optB88-vdW run on B19 MoRh (Pmma), +4.5% shear strain between [100] and [001] finished: density of states within about 0.2 eV of the Fermi level = 0.790 states/eV per atom, mean Fermi velocity = 4.789 10⁵ m/s, energy relative to the unstrained cell = 10.37 meV/atom, shear stress = 5.088 GPa
r2SCAN+rVV10 run on monoclinic CuAl(11-2) on top of tetragonal CuInTe2(110) (remark: this method failed a lab check: work of separation) finished: work of separation = 1.19 J/m²
hybrid DFT (HSE06) run on Ac2N2Se (C2/c, no. 15) finished: calculated band gap = 1.39 eV
r2SCAN+rVV10 run on rhombohedral RbYS2(10-14) on top of orthorhombic BaTiO3(010) finished: work of separation = 0.723 J/m², shortest distance across = 2.23 Å, interface dipole = -0.0399 eV
hybrid DFT (HSE06) run on K3(SeO4)F (I4/mcm), interstitial O finished: transition level above valence band (+1/0) = 1.51 eV, transition level below conduction band (+1/0) = 4.70 eV, transition level above valence band (0/-1) = 4.00 eV, transition level below conduction band (0/-1) = 2.21 eV, transition level above valence band (-1/-2) = 4.94 eV, transition level below conduction band (-1/-2) = 1.27 eV
r2SCANh run on AlScGe2O7 (C2, no. 5) finished: calculated band gap = 5.67 eV
DD-RSH-CAM run on RbMgLiTe2 (I-4m2) finished: calculated smallest direct gap = 3.710 eV
DFT (r2SCAN) run on ScHf2Zr4 (R-3m, no. 166) finished: formation energy = 0.02 eV/atom
DFT-PBEsol run on CaMgSF2 (P4mm, no. 99) finished: lowest optical phonon at the zone centre (negative if imaginary) = 126.5 cm⁻¹, lattice thermal conductivity across the c axis at 300 K = 7.128 W/(m K), mean electronic relative permittivity = 3.378, long-wavelength refractive index (mean over directions) = 1.838, birefringence (extraordinary less ordinary index) = -0.157
DFT (r2SCAN) run on TiRhIrGe (I-4m2) finished: field gradient Vzz (Ti) = -2.58 ×10²¹ V/m², field gradient's asymmetry (Ti) = 0.00, quadrupole coupling size (Ti) = 15.4 MHz, highest NQR line (Ti) = 3.30 MHz, field gradient's asymmetry (Rh) = 0.00
DFT (r2SCAN) run on Fe5CuAl6 (Cmmm, no. 65) finished: magnetisation = 0.24 T, spin polarisation at Fermi level = 14 %
DFT (r2SCAN) run on V2ZnC MAX phase finished: states at the Fermi level per eV per atom of its element (V 3d) = 0.75, states at the Fermi level per eV per atom of its element (Zn 3d) = 0.013, states at the Fermi level per eV per atom of its element (C 2p) = 0.024